First-principles data

HSE06 hybrid DFT gives FeGeF₆ (P-1) a calculated smallest direct band-gap energy Eg,dir of 3.57 eV.

r2SCAN-L gives Cu₃Ba₂NaS₅ (C2/m) a calculated smallest direct band-gap energy Eg,dir of 0.88 eV.

r2SCAN+U predicts that Co2Fe3V(PO4)6 (P1) has a calculated smallest direct band-gap energy Eg,dir of 1.37 eV.

HSE06 hybrid DFT gives Li2HgSnF8 (Cmmm) a calculated smallest direct band-gap energy Eg,dir of 5.45 eV, a calculated band gap including spin-orbit coupling of 4.72 eV and a calculated direct band gap with SOC of 5.29 eV.

r2SCAN+rVV10 gives BeLiP (P6₃mc) a calculated smallest direct band-gap energy Eg,dir of 2.16 eV.

HSE06 hybrid DFT predicts that MnNa₄O₄ (P-1) has a calculated smallest direct band-gap energy Eg,dir of 2.54 eV.

r2SCAN meta-GGA gives potassium stannate (Pnma) a calculated smallest direct band-gap energy Eg,dir of 2.91 eV.

HSEsol gives scheelite-type PbWO4 (I41/a) a calculated smallest direct band-gap energy Eg,dir of 4.48 eV. Measurements on PbWO4 (I41/a) find a band gap of 3.9 eV (scheelite).

HSE06 hybrid DFT gives SnAl₂Te (I-42d) a calculated smallest direct band-gap energy Eg,dir of 1.71 eV.

HSE06 hybrid DFT gives W₂Gd₂O₉ (P2₁/c) a calculated smallest direct band-gap energy Eg,dir of 4.74 eV.

HSE06 hybrid DFT predicts that PuAcRb₂Te₄ (P2/m) has a calculated smallest direct band-gap energy Eg,dir of 2.27 eV.

HSE06 hybrid DFT predicts that AgCuIn2Te2Se2 (C2) has a calculated smallest direct band-gap energy Eg,dir of 0.78 eV, a calculated band gap including spin-orbit coupling of 0.61 eV and a calculated direct band gap with SOC of 0.61 eV.